{"formula": "Bi2Mn2O3S2", "sg": "I-4m2", "xc": "r²SCAN+rVV10", "calculated density [g/cm³]": 7.28, "cohesive energy per atom [eV/atom]": 4.25}